Computed values

| Crystal | Space group | Functional | Result |
|---|---|---|---|
| Hg3UF6 | P-31m | r2SCAN+rVV10 | energy above hull 0.0 meV/atom; cohesive energy 3.93 eV/atom; states at Fermi level 0.08 per eV per atom; unenhanced Sommerfeld coefficient 2.0 mJ/(mol K²); density 9.33 g/cm³; formation energy with spin-orbit coupling -2.594 eV/atom |
| Hf4CO | I41md | r²SCAN | energy above hull 69 meV/atom; cohesive energy 7.27 eV/atom; states at Fermi level 0.29 per eV per atom; unenhanced Sommerfeld coefficient 4.02 mJ/(mol K²); density 13.04 g/cm³; formation energy with spin-orbit coupling -1.289 eV/atom |
| Mg$_4$Rh$_2$GaAl | P$\bar{6}$m2, hexagonal | r²SCAN | energy above hull 62 meV/atom; cohesive energy 3.52 eV/atom; states at Fermi level 0.58 per eV per atom; unenhanced Sommerfeld coefficient 10.88 mJ/(mol K²); density 4.74 g/cm³ |
| Ag$_8$Zn$_2$Sn | C2/m, monoclinic | r²SCAN | energy above hull 85 meV/atom; cohesive energy 2.59 eV/atom; states at Fermi level 0.24 per eV per atom; unenhanced Sommerfeld coefficient 6.3 mJ/(mol K²); density 9.30 g/cm³; formation energy with spin-orbit coupling 0.065 eV/atom |